Calculated properties

Formula  Symmetry  Theory  Result
AlCuRu2  P4/mmm  LAK  cell volume 53.35 Å³; number of atoms in the cell 4
AlInO3  Cm  SevenNet-0 (machine-learned potential)  volume of the conventional unit cell 235.7 Å³; number of formula units Z 4